compound; space group; functional; remark; result
orthorhombic CrSn; P2_12_12_1; MACE-MPA-0 (machine-learned potential); doubtful; "volume of the conventional unit cell 147.8 Å³; number of atoms in the cell 8"
Li2AuSn; F-43m; SevenNet-l3i5 (machine-learned potential); -; volume of the conventional unit cell (16 atoms) 280.4 Å³
AlB2-type TbB2; -; revPBE+D3; -; "volume of the conventional unit cell 35.67 Å³; number of atoms in the cell 3"
FeSn2; P4/mmm; DFT-HSE06; -; "volume of the conventional unit cell 64.27 Å³; number of formula units Z 1; volume per atom 21.42 Å³"
BaAgSn3; I4mm; r2SCAN+rVV10; -; volume of the conventional unit cell (Z = 2) 284.9 Å³
monoclinic GaAl2N3; Pm; SevenNet-0+D3(BJ) (machine-learned potential); -; volume of the conventional unit cell (Z = 2) 129.3 Å³
Ti5Co; Cmmm; SOGGA; -; volume of the conventional unit cell (12 atoms) 180.8 Å³
orthorhombic Ga3AlAs2Sb2; Pmm2; DFT-PBEsol; -; "volume of the conventional unit cell 204.9 Å³; number of formula units Z 1; volume per atom 25.61 Å³"
CdMnTe2; R3m; PET-OMat-S (machine-learned potential); not the ground state; "volume of the conventional unit cell (hexagonal axes) 409.3 Å³; number of formula units Z 3"
Rb3Cr3Te5S; Cm; DFT-r2SCAN; -; "volume of the conventional unit cell (24 atoms) 710.0 Å³; volume per atom 29.58 Å³"
cubic TaFe3; Pm-3m; DFT-PBEsol; -; "volume of the conventional unit cell 47.70 Å³; number of atoms in the cell 4"
monoclinic Y2Si2Se7; C2/m; BEEF-vdW; -; "volume of the conventional unit cell 640.8 Å³; number of formula units Z 2; volume per atom 29.13 Å³"
trigonal B4P2BiSb; P3m1; DFT-PBEsol; -; volume of the conventional unit cell (8 atoms) 120.7 Å³
tetragonal HfPdZn; P4/mmm; DFT-r2SCAN; -; volume of the conventional unit cell (Z = 2) 99.24 Å³
trigonal InB5P3Sb3; P3m1; DFT (LDA); -; "volume of the conventional unit cell 196.1 Å³; number of formula units Z 1"
Cs2MnF2Cl4; I4/mmm; PBEsol+U; -; "volume of the conventional unit cell 468.7 Å³; number of atoms in the cell 18"
Pb3As2; R-3m; DFT-r2SCAN; -; "volume of the conventional unit cell (hexagonal axes) 442.0 Å³; number of atoms in the cell 15"
tetragonal V4WC4; I4/m; DFT-r2SCAN; -; "volume of the conventional unit cell 179.6 Å³; number of atoms in the cell 18"
β-FeP4; C2/c; PET-OMat-S (machine-learned potential); -; "volume of the conventional unit cell 580.6 Å³; number of atoms in the cell 40"
rhombohedral AcAl3S6; R3; DFT-r2SCAN; -; volume of the conventional unit cell (hexagonal axes, 30 atoms) 672.6 Å³
monoclinic BiNpF; C2/m; DFT-r2SCAN; -; "volume of the conventional unit cell 302.5 Å³; number of atoms in the cell 12"
orthorhombic ZrRhGa; Amm2; DFT-PBEsol; -; "volume of the conventional unit cell (Z = 2) 98.59 Å³; volume per atom 16.43 Å³"
cubic MgZnSn; F-43m; PET-OMAD-S (machine-learned potential); -; "volume of the conventional unit cell 255.1 Å³; number of formula units Z 4"
trigonal Sc2Hf3N4; P-3m1; PET-OMat-S (machine-learned potential); -; volume of the conventional unit cell (9 atoms) 116.0 Å³
NaPdF4; P21/c; DFT-r2SCAN; -; "volume of the conventional unit cell (Z = 2) 163.0 Å³; volume per atom 13.58 Å³"
tetragonal Na2AlH5; P4/mmm; DFT-PBEsol; -; volume of the conventional unit cell (8 atoms) 96.54 Å³
W2C; P-31m; PET-OMat-S (machine-learned potential); -; "volume of the conventional unit cell (Z = 3) 114.1 Å³; volume per atom 12.67 Å³"
tetragonal CuAgGaBO4; I-4; DFT-r2SCAN; -; "volume of the conventional unit cell (Z = 2) 166.4 Å³; volume per atom 10.40 Å³"
pyrite PtP2; -; PET-OMat-S (machine-learned potential); -; "volume of the conventional unit cell (12 atoms) 189.8 Å³; volume per atom 15.81 Å³"
trigonal GaBN2; P3m1; DFT-r2SCAN; -; volume of the conventional unit cell (Z = 1) 34.54 Å³
RhCuZn4; Cmcm; DFT-r2SCAN; -; "volume of the conventional unit cell 317.5 Å³; number of atoms in the cell 24"
AlIn3Se4; Pm-3m; AM05; -; "volume of the conventional unit cell 189.1 Å³; number of formula units Z 1; volume per atom 23.64 Å³"